Simulation summary

Within DFT (PBEsol), cubic Ca4SeO3 [Pm-3m, no. 221] is found to have a formation energy per atom of -2.43 eV per atom.
chalcopyrite GaAlAs2 was studied in SevenNet-0 (machine-learned potential), where its elastic stiffness coefficient c44 equals 36.91 GPa, its Poisson's ratio (Voigt–Reuss–Hill average) equals 0.293, its Vickers hardness (empirical model) equals 4.537 GPa, its aggregate compressional wave velocity VP equals 4.869 km s⁻¹, its aggregate shear-wave velocity VS equals 2.635 km s⁻¹ and its θD from elastic constants equals 305.0 K.
Within DFT (PBEsol), Ca4Ga2As2S3 [R-3m] is found to have a calculated smallest valence-to-conduction band separation at the same k-point of 1.00 eV.
tetragonal Sc2Bi [I4/mmm, no. 139] was studied in r2SCAN meta-GGA, where its maximum atomic magnetic moment μ_max equals 0.49 μ_B, its volume magnetization μ0M equals 0.25 T, its magnitude of the spin polarization at the Fermi level equals 34 % and its energy gain of the FM state over the most stable alternative spin configuration equals 31 meV per magnetic atom.
Within DFT (PBEsol), WC-type TaC is found to have a basal-plane ρλ of 5.961 10⁻¹⁶ Ω m² and a bulk resistivity × MFP, c direction of 9.839 10⁻¹⁶ Ω m².
hexagonal Hf6NiAl2 [P-62m, no. 189] was studied in r2SCAN meta-GGA, where its cell volume per atom equals 19.5 A^3/atom.
Within DFT (PBEsol), LiTc2B2 [P4/mbm] is found to have a magnetic moment of 0.00 μB/atom.
Within r2SCAN meta-GGA, Ta2RuAl5 [P4/mmm] is found to have a formation energy per atom of -0.26 eV per atom.